DFT results

DFT (LDA) predicts that calcium chloride iodide (CaICl) [C2/m] has a unit-cell volume (Z = 8) of 762.1 Å³.

MS0 gives chalcopyrite magnesium silicon nitride [I-42d] a volume of the unit cell of 168.6 Å³, a number of atoms in the cell of 16 and a volume per atom of 10.54 Å³.

r2SCAN+D3(BJ) predicts that GaB5N6 [P-62m] has a conventional cell volume (Z = 1) of 114.8 Å³.

r2SCAN+rVV10 gives Bi5Ca3 [I-4m2] a cell volume of 486.9 Å³ and a number of formula units Z of 2.

PET-OMat-S (machine-learned potential) predicts that Nb3W6Mo2 [C2/m] has a cell volume V of 364.9 Å³ and a number of formula units Z of 2.

DFT-PBEsol predicts that δ-CsPbI3 [Pnma] has a conventional cell volume of 876.6 Å³, a number of formula units Z of 4 and a volume per atom of 43.83 Å³.

DFT-r2SCAN predicts that Al10Ga4Ca2Sr10O32Te [I-4] has a unit cell volume (118 atoms) of 1897 Å³.

r2SCAN+rVV10 gives Zn2OsH6 [Fm-3m] a conventional cell volume (Z = 4) of 272.2 Å³ and a volume per atom of 7.560 Å³.

PBE+D3(BJ) predicts that HfSSe [R3m] has a unit cell volume (hexagonal axes, Z = 3) of 204.6 Å³.

DFT-r2SCAN gives GaIn4Mg4 [I4/mmm] a unit cell volume of 406.8 Å³ and a number of atoms in the cell of 18.

DFT-r2SCAN predicts that Al2In4PAs5 [P3m1] has a unit cell volume of 312.8 Å³ and a number of formula units Z of 1.

DFT-r2SCAN predicts that Al2VTi3C2 [P3m1] has a cell volume V (8 atoms) of 106.2 Å³.

WC gives spinel disodium molybdate a unit cell volume of 759.7 Å³, a number of formula units Z of 8 and a volume per atom of 13.57 Å³.

AM05 predicts that CaPbP [P-6m2] has a cell volume V (Z = 1) of 78.67 Å³.

DFT-r2SCAN predicts that In7Rb [R-3m] has a unit cell volume (hexagonal axes) of 1574 Å³ and a number of formula units Z of 6.

DFT-r2SCAN gives Al2CuRuCo [P4mm] a unit cell volume of 122.8 Å³, a number of formula units Z of 2 and a volume per atom of 12.28 Å³.